Computed values

DFT (r2SCAN) run on Sc2Fe9Al8 (R-3m) finished: incompressibility = 123 GPa
hybrid DFT (HSE06) run on ordered Cd0.5Zn0.5Se0.25Te0.75 (Cm), constrained to the Mg2Zn2SeTe3 lattice finished: theoretical band-gap energy = 1.56 eV
v2-sregTM run on Ca2RhZnO6 (C2/m) finished: magnetic moment = 0.30 μB/atom
DD-RSH-CAM run on AgCd2InS4 (I-42m), Mn_In defect finished: E(0/-) - E_VBM = 0.46 eV, E_CBM - E(0/-) = 1.84 eV
r2SCAN+U run on Bi4MnFe3O12 (P1) finished: incompressibility = 106 GPa
DFT (r2SCAN) run on Na2MnF6 (P-31m) finished: magnetic moment = 0.33 μB/atom
DFT (r2SCAN) run on germania (GeO2) (P4_2/mnm), diffusion of the Ga_Ge-Va_Ge complex, rutile, 5- charge state (remark: The guest and the vacancy have formal charges of one sign, so they may repel, and be kept together only by the definition) finished: migration energy barrier along the [1 -1 0] direction = 2.71 eV, maximum saddle-point energy of jumps in which the solute moves = 1.84 eV, upper limit of the migration energy within the (1 1 0) plane = 2.99 eV, upper bound for the barrier height of long-range 3-D migration = 3.15 eV
DFT (r2SCAN) run on Y6Au5Zn (Cmmm) finished: width of the photon-energy range with hyperbolic dispersion = 0.00 eV, absorptive part ε2 of the interband dielectric function averaged from 800 to 2500 nm = 33
DFT (r2SCAN) run on InAl2BN4 (P-42m) finished: lowest zone-center optical phonon frequency (negative if imaginary) = 214.9 cm^-1, Tr(κL)/3 at 300 K = 43.65 W m-1 K-1, κL (⊥ c, 300 K) = 45.85 W m-1 K-1, κph ∥ c at 300 K = 39.25 W m-1 K-1, average lattice thermal conductivity of the isotopically pure crystal at 300 K = 44.02 W m-1 K-1
r2SCAN+rVV10 run on CuIn2PSe2 (I-4m2) (remark: without LO-TO splitting) finished: highest-frequency Γ mode without LO–TO splitting = 319 cm^-1
DFT (r2SCAN) run on Nb3Si2 (P4/mbm) (remark: without LO-TO splitting) finished: highest-frequency Γ mode without LO–TO splitting = 472 cm^-1
DFT (r2SCAN) run on Co3Te2Se2 (C2/m) finished: Fermi-level density of states = 0.33 per eV per atom
r2SCAN+rVV10 run on SrNiSb (P6_3/mmc) finished: formation energy from the elements = -0.72 eV per atom
DFT-PBEsol run on Sc2HfGa (P4/mmm) finished: room-temperature resistivity = 42.1 μΩ cm
WC run on SrMg3PbN4 (Cm) (remark: doubtful: the gap is so narrow that the bands may be inverted) finished: me* = 0.08 m₀
r2SCAN+rVV10 run on antimonene/GaGeTe van der Waals heterostructure finished: interlayer binding energy per unit area = 11.4 meV/Å², vdW gap width = 3.92 Å, interface dipole energy = 0.0672 eV